Simulation summary

Mg₂Cs₂Te₃ (C2/m) was studied in r2SCAN+rVV10 shifted to the HSE06 gap, where its calculated energy difference ΔE (absorption onset minus band gap) equals 0.73 eV, its photon energy hν at the 10 per micron onset of direct absorption equals 3.69 eV, its direct optical absorption coefficient α at λ = 589 nm equals 0.00 per μm and its photovoltaic efficiency limit of a 0.5 μm film from direct optical transitions equals 4.2 %.
Within DFT-r2SCAN, Rb2Si4O9 (P63/m) (at 300 K) is found to have a κ_L of 5.3 W/(m K), a κ_lat without phonon-isotope scattering of 5.3 W/(m K), a lattice thermal conductivity including grain-boundary scattering (100 nm grains) of 4.0 W/(m K), a lattice contribution to the thermal diffusivity of 2.4 mm²/s, a constant-volume heat capacity of 2.16 MJ/(m³ K) and an anharmonic phonon line width in % of frequency (heat-capacity-weighted average) of 1.4.
Within r2SCAN+rVV10 with HSE06 band edges, Pmmn Cu3Sn(001) on Cm AlGa3N4(010) [wurtzite (11-20)] (remark: this method failed a lab check: a barrier's change between two metals on one substrate) is found to have a Schottky barrier Φ_n of 1.54 eV and a Schottky barrier Φ_p of 2.19 eV.
Interstitial nickel in NiCa₄O₆ (R3̄c) was studied in r2SCAN with HSE06 band edges (remark: further charges may be stable), where its ZPL position for hole capture by a center of charge +1 equals 1.55 eV, its structural relaxation energy after a defect of charge +1 captures a hole equals 0.63 eV, its ⟨ħω⟩ (h⁺ capture, initial q = +1) equals 54 meV, its luminescence band maximum for radiative capture of a hole by the defect with charge +1 equals 0.92 eV and its photoluminescence linewidth at 300 K for recombination of a valence-band hole with the defect in charge state +1 equals 0.49 eV.